formula, space group, theory, remark, result
Rb5NaO2Te, P4/mmm, LAK, -, unit cell volume (9 atoms) 326.2 Å³; volume per atom 36.24 Å³
KCa2InCl6, R3, PET-MAD-S 1.6 (machine-learned potential), -, "unit cell volume (hexagonal axes, Z = 3) 897.7 Å³"
ordered In0.75Ga0.25Se, Cm, r²SCAN+D3(BJ), -, unit cell volume 907.6 Å³; number of atoms in the cell 32
Pd4In3Al, P4/mmm, r²SCAN, -, unit cell volume 133.1 Å³; number of formula units Z 1
CuNbBr6, P1, r²SCAN+D4, -, unit cell volume 233.5 Å³; number of formula units Z 1
Ca2ZnN2, I4/mmm, PBEsol, -, unit cell volume (10 atoms) 157.0 Å³; volume per atom 15.70 Å³
Pt2PdAl, Fmmm, MACE-MPA-0 (machine-learned potential), -, unit cell volume 483.5 Å³; number of atoms in the cell 32; volume per atom 15.11 Å³
C26H16Te2, P2/c, r²SCAN+D4, -, unit cell volume 1012 Å³; number of atoms in the cell 88; volume per atom 11.50 Å³
ZrNiCu, P-62m, PET-OMAD-S (machine-learned potential), -, unit cell volume (Z = 3) 130.2 Å³; volume per atom 14.46 Å³
Hf4Ta2Al3C3, C2/c, r²SCAN, -, unit cell volume (48 atoms) 750.2 Å³; volume per atom 15.63 Å³
Gd4BiO4Br, Cmmm, r²SCAN+rVV10, -, unit cell volume 390.6 Å³; number of atoms in the cell 20
aluminium monoxide, P4_12_12, PBEsol, -, unit cell volume (16 atoms) 244.4 Å³; volume per atom 15.27 Å³
Sr2TiSnO6, P4/mbm, PBE, -, unit cell volume (20 atoms) 259.3 Å³; volume per atom 12.96 Å³
Ni4S3Br2, R-3m, r²SCAN+rVV10, -, unit cell volume (hexagonal axes) 453.1 Å³; number of atoms in the cell 27
RuCrIr6, P4/mmm, PBEsol, not the ground state, unit cell volume 109.5 Å³; number of formula units Z 1
TaWGeSi3, P4mm, HSE06, -, unit cell volume (Z = 1) 85.82 Å³; volume per atom 14.30 Å³
Ba2Ir2CdIn3, Cm, r²SCAN, -, unit cell volume 418.2 Å³; number of atoms in the cell 16; volume per atom 26.14 Å³
HgAl2Se2, C2/m, PBE0+SOC, -, unit cell volume 296.9 Å³; number of atoms in the cell 10
chalcopyrite cadmium silicon arsenide, I-42d, PET-OMAD-S (machine-learned potential), -, unit cell volume (Z = 4) 379.8 Å³
Ag4Au4In, I4/mmm, r²SCAN, -, unit cell volume 320.9 Å³; number of atoms in the cell 18
CoTiAl, F-43m, r²SCAN, -, unit cell volume (Z = 4) 197.2 Å³
Ni, Fm-3m, PBE, -, unit cell volume 43.53 Å³; number of atoms in the cell 4
Ge2CO6, C222, MACE-MPA-0 (machine-learned potential), -, unit cell volume (Z = 2) 240.9 Å³
Ba4HfO6, R-3c, r²SCAN, -, "unit cell volume (hexagonal axes, Z = 6) 1207 Å³; volume per atom 18.29 Å³"
TiTa7, P2/m, EAM (force field), -, unit cell volume (8 atoms) 143.8 Å³
gallium(III) arsenide, -, r²SCAN, -, unit cell volume 183.2 Å³; number of formula units Z 4
ordered Ta2.5Nb0.5N5, Amm2, PBEsol, -, unit cell volume (32 atoms) 405.4 Å³
Li3AgH2, P-3m1, vdW-DF3-opt2, -, unit cell volume (Z = 1) 64.80 Å³
AgIn4I5, R-3m, HSE06, -, unit cell volume (hexagonal axes) 1197 Å³; number of atoms in the cell 30
cubic titanium trialuminide, -, r²SCAN, -, unit cell volume 62.12 Å³; number of atoms in the cell 4
CsCrF4, P-62m, PBEsol, -, unit cell volume 305.5 Å³; number of atoms in the cell 18
Ag3NiAl4, P4/mmm, TM, -, unit cell volume (Z = 1) 119.5 Å³; volume per atom 14.94 Å³